Computed values

| Crystal | Space group | Functional | Result |
|---|---|---|---|
| Ca₂Zn₃In | Fmmm | r2SCAN | energy above the convex hull 34 meV per atom; cohesive energy 2.19 eV/atom; electronic density of states at the Fermi level N(E_F) 0.51 per eV per atom; bare Sommerfeld coefficient 7.26 mJ/(mol K²); density 4.77 g/cm3 |
| La₂Ni₄AlSi₃ | P4̄m2 | r2SCAN, quasi-harmonic to first order, at constant pressure, with the electrons' part, if any | constant-pressure heat capacity C_p at room temperature computed with the r2SCAN functional 238 J/(mol K) |